Calculated properties

CsGeIBr2 (P212121); r2SCAN+rVV10; total spin moment per formula unit 0.00 μB
rhombohedral Ga3Te (R-3m, #166); r2SCAN+rVV10; total spin moment per formula unit 0.00 μB